First-principles data

Crystal; Space group; Method; Electron Fermi-surface complexity factor calculated with the HSE06 hybrid functional; m_e* (HSE06, lightest direction) [m_e]; Effective mass m* of electrons along the axis of largest mass from the HSE06 hybrid functional [m_e]; Smallest HSE06-calculated vertical energy difference between the electron band and the next band near the CB edge [eV]; Assured n-type complexity factor calculated with the HSE06 hybrid functional; Assured electron DOS mass m_de calculated with the HSE06 hybrid functional [m_e]
Zn2SnGeN4; #31; HSE; 1; 0.17; 0.20; 2.21; 1; 0.17